r²SCAN gives Al2Cu2Pd2ZrMg in P-4m2, tetragonal an E above hull of 99 meV atom⁻¹, a cohesive energy (E_coh) of 4.35 eV per atom, an electronic DOS g(E_F) of 0.42 per eV per atom, a bare Sommerfeld coefficient of 8.00 mJ/(mol K²) and a ρ of 6.93 g/cc. r²SCAN gives AlBaGe in P213, cubic an E above hull of 84 meV atom⁻¹, a cohesive energy (E_coh) of 3.66 eV per atom, an electronic DOS g(E_F) of 0.17 per eV per atom, a bare Sommerfeld coefficient of 1.20 mJ/(mol K²) and a ρ of 4.55 g/cc. r²SCAN predicts that Zn2Pt2Mg in C2/m, monoclinic has an E above hull of 66 meV atom⁻¹, a cohesive energy (E_coh) of 3.81 eV per atom, an electronic DOS g(E_F) of 0.32 per eV per atom, a bare Sommerfeld coefficient of 3.75 mJ/(mol K²), a ρ of 12.21 g/cc and a spin-orbit-corrected formation energy per atom of -0.577 eV per atom. r²SCAN gives Ni4Au2Sn7 in C2/m an E above hull of 27 meV atom⁻¹, a cohesive energy (E_coh) of 3.88 eV per atom, an electronic DOS g(E_F) of 0.34 per eV per atom, a bare Sommerfeld coefficient of 10.5 mJ/(mol K²), a ρ of 9.66 g/cc and a spin-orbit-corrected formation energy per atom of -0.164 eV per atom. r2SCAN+rVV10 predicts that Y2Gd2CBr5 in C2/m, monoclinic has an E above hull of 4 meV atom⁻¹, a cohesive energy (E_coh) of 4.91 eV per atom, an electronic DOS g(E_F) of 0.21 per eV per atom, a bare Sommerfeld coefficient of 5.0 mJ/(mol K²) and a ρ of 5.76 g/cc. r²SCAN gives Al2Pt3Sr3 in Pnma, orthorhombic an E above hull of 2 meV atom⁻¹, a cohesive energy (E_coh) of 4.66 eV per atom, an electronic DOS g(E_F) of 0.30 per eV per atom, a bare Sommerfeld coefficient of 5.76 mJ/(mol K²), a ρ of 7.69 g/cc and a spin-orbit-corrected formation energy per atom of -0.927 eV per atom. r²SCAN predicts that AgRh3Hf8 in P4/mmm, tetragonal has an E above hull of 0.0 meV atom⁻¹, a cohesive energy (E_coh) of 6.35 eV per atom, an electronic DOS g(E_F) of 0.61 per eV per atom, a bare Sommerfeld coefficient of 17.3 mJ/(mol K²), a ρ of 13.38 g/cc and a spin-orbit-corrected formation energy per atom of -0.513 eV per atom. r²SCAN gives Au9Ga2Bi in P6/mmm an E above hull of 65 meV atom⁻¹, a cohesive energy (E_coh) of 3.25 eV per atom, an electronic DOS g(E_F) of 0.25 per eV per atom, a bare Sommerfeld coefficient of 7.2 mJ/(mol K²), a ρ of 15.85 g/cc and a spin-orbit-corrected formation energy per atom of -0.004 eV per atom. r2SCAN+rVV10 predicts that BiZnBaSb in I4/mmm, tetragonal has an E above hull of 1 meV atom⁻¹, a cohesive energy (E_coh) of 3.03 eV per atom, an electronic DOS g(E_F) of 0.14 per eV per atom, a bare Sommerfeld coefficient of 1.28 mJ/(mol K²), a ρ of 7.20 g/cc and a spin-orbit-corrected formation energy per atom of -0.729 eV per atom. r²SCAN predicts that Ta2Y2C3 in C2/m, monoclinic has an E above hull of 1 meV atom⁻¹, a cohesive energy (E_coh) of 7.33 eV per atom, an electronic DOS g(E_F) of 0.43 per eV per atom, a bare Sommerfeld coefficient of 7.07 mJ/(mol K²), a ρ of 8.78 g/cc and a spin-orbit-corrected formation energy per atom of -0.614 eV per atom. r²SCAN gives MnCu2S3 in Cmc21, orthorhombic an E above hull of 29 meV atom⁻¹, a cohesive energy (E_coh) of 3.86 eV per atom, an electronic DOS g(E_F) of 0.45 per eV per atom, a bare Sommerfeld coefficient of 6.36 mJ/(mol K²) and a ρ of 4.22 g/cc. r²SCAN gives Sn3Pd12Fe in P4/mmm, tetragonal an E above hull of 14 meV atom⁻¹, a cohesive energy (E_coh) of 4.38 eV per atom, an electronic DOS g(E_F) of 0.42 per eV per atom, a bare Sommerfeld coefficient of 16.0 mJ/(mol K²), a ρ of 11.22 g/cc and a spin-orbit-corrected formation energy per atom of -0.396 eV per atom. r²SCAN gives PuAg3Br2F6 in C2/m, monoclinic an E above hull of 67 meV atom⁻¹, a cohesive energy (E_coh) of 3.70 eV per atom, an electronic DOS g(E_F) of 0.71 per eV per atom, a bare Sommerfeld coefficient of 20.2 mJ/(mol K²), a ρ of 5.89 g/cc and a spin-orbit-corrected formation energy per atom of -2.075 eV per atom. r²SCAN gives MnEuPO in Pmc21, orthorhombic an E above hull of 216 meV atom⁻¹, a cohesive energy (E_coh) of 4.60 eV per atom, an electronic DOS g(E_F) of 0.73 per eV per atom, a bare Sommerfeld coefficient of 6.88 mJ/(mol K²) and a ρ of 5.24 g/cc. r²SCAN predicts that RuMn2Nb3 in P4/mmm, tetragonal has an E above hull of 85 meV atom⁻¹, a cohesive energy (E_coh) of 5.42 eV per atom, an electronic DOS g(E_F) of 0.47 per eV per atom, a bare Sommerfeld coefficient of 6.66 mJ/(mol K²) and a ρ of 9.20 g/cc. r²SCAN gives Ni4TiZr2As4 in Pm, monoclinic an E above hull of 37 meV atom⁻¹, a cohesive energy (E_coh) of 5.01 eV per atom, an electronic DOS g(E_F) of 0.24 per eV per atom, a bare Sommerfeld coefficient of 6.2 mJ/(mol K²) and a ρ of 7.38 g/cc. r²SCAN predicts that Ru3Tb2Si5 in Ibam, orthorhombic has an E above hull of 10 meV atom⁻¹, an electronic DOS g(E_F) of 0.16 per eV per atom, a bare Sommerfeld coefficient of 3.7 mJ/(mol K²) and a ρ of 7.79 g/cc. r²SCAN predicts that AlCuFe2 in I4/mmm, tetragonal has an E above hull of 49 meV atom⁻¹, a cohesive energy (E_coh) of 4.35 eV per atom, an electronic DOS g(E_F) of 0.34 per eV per atom, a bare Sommerfeld coefficient of 3.24 mJ/(mol K²) and a ρ of 6.91 g/cc. r²SCAN predicts that Lu2BiO2 in I4/mmm has an E above hull of 0.0 meV atom⁻¹, a cohesive energy (E_coh) of 6.19 eV per atom, an electronic DOS g(E_F) of 0.11 per eV per atom, a bare Sommerfeld coefficient of 1.25 mJ/(mol K²), a ρ of 10.33 g/cc and a spin-orbit-corrected formation energy per atom of -2.859 eV per atom. r²SCAN predicts that Zn2Cu5Ni2 in Cm, monoclinic has an E above hull of 38 meV atom⁻¹, a cohesive energy (E_coh) of 3.60 eV per atom, an electronic DOS g(E_F) of 0.37 per eV per atom, a bare Sommerfeld coefficient of 7.74 mJ/(mol K²) and a ρ of 9.05 g/cc. r²SCAN predicts that In2Mg15Ca2 in R-3m, rhombohedral has an E above hull of 57 meV atom⁻¹, a cohesive energy (E_coh) of 1.90 eV per atom, an electronic DOS g(E_F) of 0.34 per eV per atom, a bare Sommerfeld coefficient of 15.2 mJ/(mol K²) and a ρ of 2.39 g/cc. r²SCAN predicts that Al3VTi6 in P21/m, monoclinic has an E above hull of 37 meV atom⁻¹, a cohesive energy (E_coh) of 4.64 eV per atom, an electronic DOS g(E_F) of 0.69 per eV per atom, a bare Sommerfeld coefficient of 16.3 mJ/(mol K²) and a ρ of 4.25 g/cc. r2SCAN+rVV10 predicts that IrLa4S3 in Cmmm, orthorhombic has an E above hull of 32 meV atom⁻¹, a cohesive energy (E_coh) of 6.22 eV per atom, an electronic DOS g(E_F) of 0.66 per eV per atom, a bare Sommerfeld coefficient of 12.40 mJ/(mol K²), a ρ of 6.75 g/cc and a spin-orbit-corrected formation energy per atom of -1.996 eV per atom. r²SCAN gives BiAu2La5 in I4/mcm, tetragonal an E above hull of 30 meV atom⁻¹, a cohesive energy (E_coh) of 4.37 eV per atom, an electronic DOS g(E_F) of 0.94 per eV per atom, a bare Sommerfeld coefficient of 17.76 mJ/(mol K²), a ρ of 8.52 g/cc and a spin-orbit-corrected formation energy per atom of -0.788 eV per atom.